First-principles data

formula; symmetry; method; result
AgITe₃; No. 53; r2SCAN+rVV10; "Ag-site Vzz -3.50 ×10²¹ V/m²; η of the EFG at Ag 0.35; I-site Vzz 22.9 ×10²¹ V/m²; η of the EFG at I 0.70; magnitude of e²qQ/h at the I site 381 MHz; highest I NQR frequency 106 MHz"
Br₅CsSn₂; No. 140; r2SCAN+rVV10; "Cs-site Vzz 0.67 ×10²¹ V/m²; η of the EFG at Cs 0.00; magnitude of e²qQ/h at the Cs site 0.056 MHz; highest Cs NQR frequency 0.012 MHz; Sn-site Vzz 13.3 ×10²¹ V/m²; η of the EFG at Sn 0.66"
La₄OZn₂; No. 139; DFT-r2SCAN; "Zn-site Vzz 5.22 ×10²¹ V/m²; η of the EFG at Zn 0.00; magnitude of e²qQ/h at the Zn site 15.4 MHz; highest Zn NQR frequency 4.62 MHz; O-site Vzz 2.90 ×10²¹ V/m²; η of the EFG at O 0.00"
HfNi₅P₄; No. 71; DFT-r2SCAN; "Hf-site Vzz 9.15 ×10²¹ V/m²; η of the EFG at Hf 0.05; magnitude of e²qQ/h at the Hf site 745 MHz; highest Hf NQR frequency 160 MHz"
Co₂RhSi₂Y; No. 74; DFT-r2SCAN; "Rh-site Vzz 5.70 ×10²¹ V/m²; η of the EFG at Rh 0.42; Si-site Vzz -3.12 ×10²¹ V/m²; η of the EFG at Si 0.66"
Ni₁₂VZn₃; No. 123; DFT-r2SCAN; "V-site Vzz 0.37 ×10²¹ V/m²; η of the EFG at V 0.00; magnitude of e²qQ/h at the V site 0.462 MHz; highest V NQR frequency 0.099 MHz"
In₆Ni; No. 123; DFT-r2SCAN; "Ni-site Vzz -0.65 ×10²¹ V/m²; η of the EFG at Ni 0.00; magnitude of e²qQ/h at the Ni site 2.53 MHz; highest Ni NQR frequency 1.26 MHz"
PdPt₁₄W; No. 123; DFT-r2SCAN; "W-site Vzz -2.91 ×10²¹ V/m²; η of the EFG at W 0.00; Pd-site Vzz 1.79 ×10²¹ V/m²; η of the EFG at Pd 0.00; magnitude of e²qQ/h at the Pd site 28.6 MHz; highest Pd NQR frequency 8.58 MHz"
AlNb₁₄Ta; No. 123; DFT-r2SCAN; "Ta-site Vzz 2.09 ×10²¹ V/m²; η of the EFG at Ta 0.00; magnitude of e²qQ/h at the Ta site 160 MHz; highest Ta NQR frequency 34.4 MHz; Al-site Vzz -0.07 ×10²¹ V/m²; η of the EFG at Al 0.00"
Ni₂PdSc₅; No. 140; DFT-r2SCAN; "Ni-site Vzz -4.53 ×10²¹ V/m²; η of the EFG at Ni 0.39; magnitude of e²qQ/h at the Ni site 17.7 MHz; highest Ni NQR frequency 9.10 MHz; Pd-site Vzz -1.28 ×10²¹ V/m²; η of the EFG at Pd 0.00"
FeScSi₂Zr; No. 12; DFT-r2SCAN; "Sc-site Vzz -1.34 ×10²¹ V/m²; η of the EFG at Sc 0.72; magnitude of e²qQ/h at the Sc site 7.14 MHz; highest Sc NQR frequency 1.44 MHz; Zr-site Vzz -2.37 ×10²¹ V/m²; η of the EFG at Zr 0.73"
CoFeGe₂O₆; No. 15; r2SCAN+U; "Co-site Vzz 8.43 ×10²¹ V/m²; η of the EFG at Co 0.80; magnitude of e²qQ/h at the Co site 85.6 MHz; highest Co NQR frequency 17.1 MHz; Fe-site Vzz 18.3 ×10²¹ V/m²; η of the EFG at Fe 0.31"
NaP₂RbZn₂; No. 164; DFT-r2SCAN; "Rb-site Vzz -7.12 ×10²¹ V/m²; η of the EFG at Rb 0.00; magnitude of e²qQ/h at the Rb site 23.0 MHz; highest Rb NQR frequency 11.5 MHz; Na-site Vzz -0.158 ×10²¹ V/m²; η of the EFG at Na 0.00"
Fe₄P₂Sc; No. 136; DFT-r2SCAN; "Sc-site Vzz -1.07 ×10²¹ V/m²; η of the EFG at Sc 0.90; magnitude of e²qQ/h at the Sc site 5.68 MHz; highest Sc NQR frequency 1.11 MHz; Fe-site Vzz -2.14 ×10²¹ V/m²; η of the EFG at Fe 0.24"
CuGa₂LaPd; No. 119; DFT-r2SCAN; "Ga-site Vzz 2.14 ×10²¹ V/m²; η of the EFG at Ga 0.21; magnitude of e²qQ/h at the Ga site 8.87 MHz; highest Ga NQR frequency 4.47 MHz"
Ag5ClF4; I4/m; DFT-r2SCAN; "Cl-site Vzz 3.65 ×10²¹ V/m²; η of the EFG at Cl 0.00; magnitude of e²qQ/h at the Cl site 7.20 MHz; highest Cl NQR frequency 3.60 MHz; F-site Vzz 2.46 ×10²¹ V/m²; η of the EFG at F 0.01"
Bi₂CrZr₄; No. 140; DFT-r2SCAN; "Zr-site Vzz 2.81 ×10²¹ V/m²; η of the EFG at Zr 0.60; magnitude of e²qQ/h at the Zr site 12.0 MHz; highest Zr NQR frequency 3.39 MHz; Cr-site Vzz -1.02 ×10²¹ V/m²; η of the EFG at Cr 0.00"
Bi₂Sr₂Zn; No. 36; r2SCAN+rVV10; "Zn-site Vzz -1.59 ×10²¹ V/m²; η of the EFG at Zn 0.96; magnitude of e²qQ/h at the Zn site 4.70 MHz; highest Zn NQR frequency 1.25 MHz"
AgCl₄Sc; No. 12; r2SCAN+rVV10; "Ag-site Vzz 9.63 ×10²¹ V/m²; η of the EFG at Ag 0.12; Sc-site Vzz -3.03 ×10²¹ V/m²; η of the EFG at Sc 0.43; magnitude of e²qQ/h at the Sc site 16.1 MHz; highest Sc NQR frequency 3.39 MHz"
C12H8Br2GeN2; C2/c; r2SCAN+rVV10; "N-site Vzz -4.12 ×10²¹ V/m²; η of the EFG at N 0.24; magnitude of e²qQ/h at the N site 2.04 MHz; highest N NQR frequency 1.65 MHz; Ge-site Vzz -12.3 ×10²¹ V/m²; η of the EFG at Ge 0.45"
Br₅K₃Mn; No. 140; r2SCAN+U+rVV10; "Mn-site Vzz -1.61 ×10²¹ V/m²; η of the EFG at Mn 0.00; magnitude of e²qQ/h at the Mn site 12.8 MHz; highest Mn NQR frequency 3.85 MHz"
PdPt2Sn4; C2/m; DFT-r2SCAN; "Pd-site Vzz -6.05 ×10²¹ V/m²; η of the EFG at Pd 0.71; magnitude of e²qQ/h at the Pd site 96.5 MHz; highest Pd NQR frequency 26.8 MHz"
F₆NiRb₂; No. 225; r2SCAN+U; "Rb-site Vzz 0.00 ×10²¹ V/m²; Ni-site Vzz 0.00 ×10²¹ V/m²; F-site Vzz 21.5 ×10²¹ V/m²; η of the EFG at F 0.00"
C₂₁H₁₄ClNO; No. 2; r2SCAN+rVV10; "O-site Vzz -14.2 ×10²¹ V/m²; η of the EFG at O 0.24; magnitude of e²qQ/h at the O site 8.81 MHz; highest O NQR frequency 2.61 MHz; N-site Vzz -8.04 ×10²¹ V/m²; η of the EFG at N 0.13"
C₈H₁₂HgN₂S₂; No. 15; r2SCAN+rVV10; "N-site Vzz -7.12 ×10²¹ V/m²; η of the EFG at N 0.28; magnitude of e²qQ/h at the N site 3.52 MHz; highest N NQR frequency 2.88 MHz; S-site Vzz -20.7 ×10²¹ V/m²; η of the EFG at S 0.68"
SrAl2GeO6; C2/c; DFT-r2SCAN; "Sr-site Vzz -9.03 ×10²¹ V/m²; η of the EFG at Sr 0.34; magnitude of e²qQ/h at the Sr site 66.6 MHz; highest Sr NQR frequency 11.0 MHz; Al-site Vzz 1.43 ×10²¹ V/m²; η of the EFG at Al 0.68"
CuGd₃In₂Mg₃; No. 189; DFT-r2SCAN; "Gd-site Vzz -8.98 ×10²¹ V/m²; η of the EFG at Gd 0.86; magnitude of e²qQ/h at the Gd site 276 MHz; highest Gd NQR frequency 154 MHz; Mg-site Vzz 0.12 ×10²¹ V/m²; η of the EFG at Mg 0.39"
FeTa₄Te₄; No. 55; r2SCAN+rVV10; "Fe-site Vzz -1.56 ×10²¹ V/m²; η of the EFG at Fe 0.40"
AlFH₄K₂; No. 123; DFT-r2SCAN; "K-site Vzz 1.44 ×10²¹ V/m²; η of the EFG at K 0.12; magnitude of e²qQ/h at the K site 2.09 MHz; highest K NQR frequency 1.05 MHz; Al-site Vzz 5.23 ×10²¹ V/m²; η of the EFG at Al 0.00"
CaSrTe₂; No. 123; r2SCAN+rVV10; "Sr-site Vzz 0.06 ×10²¹ V/m²; η of the EFG at Sr 0.00; magnitude of e²qQ/h at the Sr site 0.441 MHz; highest Sr NQR frequency 0.073 MHz; Ca-site Vzz -0.033 ×10²¹ V/m²; η of the EFG at Ca 0.00"
C₆H₄B₂Cl₆N₂Se; No. 15; r2SCAN+rVV10; "B-site Vzz 0.26 ×10²¹ V/m²; η of the EFG at B 0.45; magnitude of e²qQ/h at the B site 0.253 MHz; highest B NQR frequency 0.131 MHz; N-site Vzz 3.21 ×10²¹ V/m²; η of the EFG at N 0.02"
At₂BaH₂O₇; No. 15; DFT-r2SCAN; "Ba-site Vzz 12.3 ×10²¹ V/m²; η of the EFG at Ba 0.06; magnitude of e²qQ/h at the Ba site 70.3 MHz; highest Ba NQR frequency 35.2 MHz; At-site Vzz -85.5 ×10²¹ V/m²; η of the EFG at At 0.14"